Simulation summary

a face-centered cubic Rh(111)/rhombohedral AgInO2(01-12) junction was studied in r2SCAN+rVV10, where its shortest interfacial contact distance equals 2.08 Å and its interfacial dipole energy equals 0.364 eV. a hexagonal LaBr3(10-11)/cubic Ge(100) junction was studied in r2SCAN+rVV10, where its shortest interfacial contact distance equals 2.69 Å. Within r2SCAN+rVV10, a L12 ScRh3(110)/orthorhombic Nd2S3(101) junction, lattice match 2 is found to have a shortest interfacial contact distance of 2.30 Å and an interfacial dipole energy of 0.597 eV. a B2 PrCd(100)/hexagonal PbI2(0001) [4H polytype] junction was studied in r2SCAN+rVV10, where its shortest interfacial contact distance equals 3.26 Å and its interfacial dipole energy equals -1.51 eV. a tetragonal Nb3B2(100)/hexagonal InGaO3(10-10) junction was studied in r2SCAN+rVV10, where its shortest interfacial contact distance equals 2.10 Å and its interfacial dipole energy equals -0.35 eV. a hexagonal Sc5Ge3(0001)/trigonal SrZn2P2(0001) junction was studied in r2SCAN+rVV10, where its shortest interfacial contact distance equals 2.47 Å and its interfacial dipole energy equals -1.81 eV. Within r2SCAN+rVV10, a 3C-Ag(111)/orthorhombic CaNb2O4(010) junction is found to have a shortest interfacial contact distance of 3.20 Å and an interfacial dipole energy of 2.22 eV. a SiO2(101) [I-42d]/rhombohedral Ga2O3(0001) junction was studied in r2SCAN+rVV10, where its shortest interfacial contact distance equals 1.63 Å. Within r2SCAN+rVV10, a tetragonal WSi2(110)/antifluorite Be2C(111) junction is found to have a shortest interfacial contact distance of 2.11 Å and an interfacial dipole energy of 1.09 eV. Within r2SCAN+rVV10, P3221 SiO2(01-11) on P21/c La2SiO5(010) is found to have a shortest interfacial contact distance of 1.67 Å. Within r2SCAN+rVV10, Pm-3m FeCo(110) on Pnma LaGaO3(100) is found to have a shortest interfacial contact distance of 2.00 Å and an interfacial dipole energy of 1.32 eV. Within r2SCAN+rVV10, a tetragonal TaO2(100)/bixbyite Lu2O3(110) junction is found to have a shortest interfacial contact distance of 1.88 Å and an interfacial dipole energy of 2.42 eV.